With r2SCAN+rVV10, we obtain for Sc₂BiTe (space group R3̄m) a DOS at EF with SOC of 0.55 per eV per atom.
Calculations on La₂NiIrB₂N₂ (space group P4̄m2) with r2SCAN meta-GGA yield a DOS at EF with SOC of 0.27 per eV per atom and a spin-orbit-corrected cohesive energy E_coh of 6.25 eV per atom.
Calculations on mercury selenide (space group P4₂/mnm) with r2SCAN+rVV10 yield a DOS at EF with SOC of 0.009 per eV per atom.
With r2SCAN meta-GGA, we obtain for LaIrSn₃ (space group Pmn2₁) a DOS at EF with SOC of 0.32 per eV per atom.